Calculated properties

Calculations on a neutral oxygen interstitial defect (O$_{\mathrm{i}}$) in PtHfSc (space group Pnma) (24-atom cell, from the pure elements) with SevenNet-l3i5 (machine-learned potential) yield a formation energy of -2.16 eV.

With r²SCAN, we obtain for a neutral strontium interstitial (Sr$_{\mathrm{i}}$) in Sr$_2$GeO$_4$ (space group I4/mmm) (35-atom cell, from the pure elements) a formation energy of 5.81 eV.

With r²SCAN, we obtain for neutral molybdenum on the vanadium site (Mo$_{\mathrm{V}}$) (next to 8 Mo and 6 V) in PdMo$_2$V$_3$ (space group P4/mmm) (24-atom cell, from the pure elements) a formation energy of 0.31 eV.

Calculations on a neutral vacant oxygen site (VO) in Ta$_2$SrO$_6$ (space group Pnma) (site 8d at 0.02 0.53 0.28, O-rich) with r²SCAN yield a formation energy of 6.45 eV.

With AM05, we obtain for a neutral vacant zirconium site (VZr) in Ni$_4$ZrP$_2$ (space group P4$_2$/mnm) (28-atom cell, from the pure elements) (remark: doubtful: it includes the strain energy of another functional's geometry) a formation energy of 4.06 eV.

With MACE-MPA-0 (machine-learned potential), we obtain for a neutral vacant aluminum site (VAl) (next to 4 Al, 2 Mo, 6 Ni and 2 Ti) in Al$_4$Ni$_2$MoTi (space group Pmm2) (32-atom cell, from the pure elements) a formation energy of 2.69 eV.

Calculations on neutral selenium on the tellurium site (SeTe) (site 2 of 3) in Zn$_6$S$_2$SeTe$_3$ (space group Cm) (36-atom cell, from the pure elements) with r2SCAN+D4 yield a formation energy of -0.62 eV.

With r2SCAN+SOC, we obtain for a neutral vacant phosphorus site (VP) (next to 1 Al and 3 In) in Al$_2$In$_2$N$_3$P (space group Pm) (32-atom cell, from the pure elements) (remark: doubtful: it includes the strain energy of another functional's geometry) a formation energy of 0.23 eV.

Calculations on a neutral francium interstitial (Fr$_{\mathrm{i}}$) in NbK$_2$FrO$_4$ (space group I$\bar{4}$2m) (32-atom cell, from the pure elements) with optPBE-vdW (remark: doubtful: it includes the strain energy of another functional's geometry) yield a formation energy of 3.58 eV.

With r²SCAN, we obtain for a neutral Ni-on-Sc antisite in ScPtPdNi (space group Pmmm) (32-atom cell, from the pure elements) a formation energy of 3.41 eV.

With r2SCAN+rVV10, we obtain for neutral indium on the magnesium site (InMg) in In$_8$Mg$_4$Sr (space group C2/m) (26-atom cell, from the pure elements) a formation energy of 0.44 eV.

Calculations on a neutral vacant zinc site (VZn) (12-fold site) in Zn$_8$Pd$_4$Y (space group C2/m) (26-atom cell, from the pure elements) with SevenNet-0 (machine-learned potential) yield a formation energy of 1.09 eV.